Formula & Space group & Method & Result \\
\hline
Ti$_2$CoIrGe$_2$ & Pmc2$_1$, #26 & r²SCAN & conventional cell volume 173.0 Å³; number of atoms in the cell 12; volume per atom 14.41 Å³ \\
Nb3TaN4 & Pm-3m & MACE-MPA-0 (machine-learned potential) & conventional cell volume 88.36 Å³; number of formula units Z 1; volume per atom 11.04 Å³ \\
TaWMoMn & F$\bar{4}$3m, #216 & r²SCAN & conventional cell volume 239.0 Å³; number of atoms in the cell 16 \\
RbNbAsO$_5$Cl & P4/nmm, #129 & r²SCAN & conventional cell volume 347.4 Å³; number of formula units Z 2; volume per atom 19.30 Å³ \\